First-principles data

[r2SCAN+rVV10] CuCdCl4·4H2O (#2): ω_max = 3698 cm-1, highest LO phonon frequency at Γ = 3698 cm-1, average phonon wavenumber = 885 cm-1, Debye temperature from the first moment of the phonon density of states = 1698 K, largest phonon band gap = 1439 cm-1, zero-point vibrational energy (ZPVE) = 164.6 meV/atom
[r2SCAN+U] CaMn3O(PO4)3 (#11): ω_max = 1216 cm-1, highest LO phonon frequency at Γ = 1210 cm-1, average phonon wavenumber = 472 cm-1, Debye temperature from the first moment of the phonon density of states = 906 K, largest phonon band gap = 235 cm-1, zero-point vibrational energy (ZPVE) = 87.9 meV/atom
[r2SCAN+rVV10] C3H3N3O2 (#14): ω_max = 3280 cm-1, highest LO phonon frequency at Γ = 3280 cm-1, average phonon wavenumber = 1002 cm-1, Debye temperature from the first moment of the phonon density of states = 1923 K, largest phonon band gap = 1295 cm-1, zero-point vibrational energy (ZPVE) = 186.4 meV/atom
[r²SCAN] dilead trioxide (#14): ω_max = 565 cm-1, average phonon wavenumber = 249 cm-1, Debye temperature from the first moment of the phonon density of states = 479 K, largest phonon band gap = 11 cm-1, zero-point vibrational energy (ZPVE) = 46.4 meV/atom, specific heat at constant volume at 298 K = 0.232 kJ/(kg K)
[r²SCAN] iridium dioxide (#136) (remark: may be too low, without LO-TO splitting): ω_max = 775 cm-1
[r2SCAN+rVV10] GeSe (R-3m) (remark: may be too low, without LO-TO splitting): ω_max = 258 cm-1
[r²SCAN] ZnCrIrO6 (#102) (remark: may be too low, without LO-TO splitting): ω_max = 715 cm-1
[r2SCAN+rVV10] Ag3BiTe4 (C2/m) (remark: has imaginary modes): ω_max = 164 cm-1
[r²SCAN] lutetium(III) oxide (#206): ω_max = 623 cm-1, highest LO phonon frequency at Γ = 617 cm-1, average phonon wavenumber = 313 cm-1, Debye temperature from the first moment of the phonon density of states = 600 K, largest phonon band gap = 63 cm-1, zero-point vibrational energy (ZPVE) = 58.2 meV/atom [observed: Debye temperature 376.1 K (Mn2O3 type, polycrystal, 293 K, from elastic constants, 96% dense)]